Calculations on AlGaIn2Te4 (C2, no. 5) with r2SCAN+rVV10 yield a volume of the conventional unit cell of 519.7 Å³ and a number of atoms in the cell of 16.
With MACE-MPA-0+D3(BJ) (machine-learned potential), we obtain for YAlO3 (R3m) a volume of the conventional unit cell (hexagonal axes) of 366.5 Å³ and a number of formula units Z of 6.
Calculations on SrAg3Cs4F12 (Im-3, no. 204) with PBE yield a volume of the conventional unit cell (40 atoms) of 796.0 Å³.
Calculations on Mg3Zn3GeO8 (C2/m) with rigid-ion Morse (force field) yield a volume of the conventional unit cell (Z = 2) of 297.7 Å³.
With PET-OMAD-S+D3(BJ) (machine-learned potential), we obtain for InSb3STeSe4 (Cm, no. 8) a volume of the conventional unit cell (20 atoms) of 498.6 Å³.
Calculations on C4H6O (C2/c, no. 15) with rVV10 (remark: doubtful: two programs disagree under rVV10) yield a volume of the conventional unit cell (Z = 12) of 1096 Å³.
Calculations on barium cobalt arsenate (BaCo2(AsO4)2) (R-3, no. 148) with r2SCAN yield a volume of the conventional unit cell (hexagonal axes) of 509.3 Å³, a number of atoms in the cell of 39 and a volume per atom of 13.06 Å³.
Calculations on Sr2NiF6 (Cmce) with PBE+U yield a volume of the conventional unit cell of 555.5 Å³ and a number of formula units Z of 4.